DFT results

| Crystal | Space group | Case | Functional | Remark | Result |
|---|---|---|---|---|---|
| intermetallic Y3RhIr2 | P4/mmm, no. 123 | - | DFT (r2SCAN) | - | volume per atom 19.9 Å³/atom |
| La3Ga4Cl (lanthanum gallium chloride) | I4/mcm, no. 140 | conduction electrons | HSE06 with spin–orbit coupling | - | maximum S²σ/τ at 300 K 0.26 ×10¹⁰ W/(m K² s); maximum S²σ/τ at 600 K 0.16 ×10¹⁰ W/(m K² s) |
| CuScTiS4 (copper scandium titanium sulfide) | Imma, no. 74 | mobile holes (h⁺) | r2SCAN with spin–orbit coupling | The undoped crystal's own electrons and holes change the coefficient by 10 μV/K or more up to 10²⁰ per cm³ at 300 K, up to 10²⁰ at 600 K and up to 10²⁰ at 900 K, and the second set's often at heavier doping and lower temperature too. Those values hang on the overlap, and on giving electrons and holes the same relaxation time. r2SCAN can close a real gap. HSE06 gives these bands a gap of 0.34 eV | maximum S²σ/τ at 300 K 8.6 ×10¹⁰ W/(m K² s); maximum S²σ/τ at 600 K 26 ×10¹⁰ W/(m K² s); maximum S²σ/τ at 900 K 42 ×10¹⁰ W/(m K² s) |
| Mn2GaGe (manganese gallium germanide) | Fm-3m, no. 225 | - | revTPSS | - | magnetic moment 0.67 μB/atom |